First-principles data

r2SCAN meta-GGA predicts that columbite-type magnesium metaniobate has a mean linear thermal expansion at 300 K in the full quasi-harmonic approximation by r2SCAN of 6.4 10⁻⁶/K and a share of the positive part of the expansion at 300 K that modes with a negative Grüneisen parameter cancel, by r2SCAN of 1 %.